Simulation summary

Compound  Space group  System  Method  Shear modulus (Hill average) [GPa]  Young's modulus (Hill average) [GPa]  Elastic constant C11 [GPa]  Elastic constant C12 [GPa]  Elastic constant C13 [GPa]  Elastic constant C33 [GPa]
Sc4CAs2  I4/mmm, No. 139  with the lattice vectors of Sc4CSb2  PET-OMat-S (machine-learned potential)  36.69  85.35  128.8  -0.32  12.61  78.48